Computed values

We ran DFT-HSE06 on O_N in α-titanium nitride iodide in Pmmn and found that its charge-state transition level (+/0) referenced to the VBM is 0.55 eV and its charge-state transition level (+/0) under the CBM is 0.00 eV.
When O6SrTeV in P312 is calculated with DFT-HSE06, the calculated energy band gap is 3.00 eV.